{"compound": "GaRuCoTi", "space_group": "F-43m, No. 216", "method": "r²SCAN", "cell volume V (16 atoms) [Å³]": 207.5}
{"compound": "CrCsBr3", "space_group": "C2/c, No. 15", "method": "r2SCAN+rVV10", "unit cell volume [Å³]": 625.6, "number of atoms in the cell": 20, "volume per atom [Å³]": 31.28}
{"compound": "LaSr", "space_group": "P4/nmm, No. 129", "method": "GGA-PBEsol", "cell volume (Z = 2) [Å³]": 167.7}
{"compound": "ReLaN2", "space_group": "P4/mmm, No. 123", "method": "r2SCAN+rVV10", "unit cell volume (4 atoms) [Å³]": 56.16}
{"compound": "CdRbP", "space_group": "P63/mmc, No. 194", "method": "r2SCAN+rVV10+SOC", "unit-cell volume (Z = 2) [Å³]": 176.2}
{"compound": "ScIn3Se6", "space_group": "P3m1", "method": "r2SCAN+rVV10", "conventional cell volume [Å³]": 269.0, "number of atoms in the cell": 10}
{"compound": "Bi2Ca3Te6", "space_group": "R-3m, No. 166", "method": "HSE06", "cell volume (hexagonal axes, Z = 3) [Å³]": 1135}
{"compound": "SnZrS4", "space_group": "P-3m1", "method": "SevenNet-l3i5+D3(BJ) (machine-learned potential)", "volume of the conventional unit cell [Å³]": 266.1, "number of atoms in the cell": 12}
{"compound": "TaSiSe2", "space_group": "P63/mmc, No. 194", "method": "SevenNet-l3i5 (machine-learned potential)", "unit cell volume (Z = 2) [Å³]": 171.5, "volume per atom [Å³]": 21.44}
{"compound": "Al8P3As5", "space_group": "Amm2, No. 38", "method": "PET-OMat-S (machine-learned potential)", "volume of the unit cell [Å³]": 719.7, "number of formula units Z": 2}
{"compound": "CrZrTi3N5", "space_group": "Cm, No. 8", "method": "GGA-PBEsol", "unit cell volume [Å³]": 194.2, "number of formula units Z": 2, "volume per atom [Å³]": 9.709}
{"compound": "TiWN3", "space_group": "P2/m", "method": "r²SCAN", "unit-cell volume (40 atoms) [Å³]": 394.4}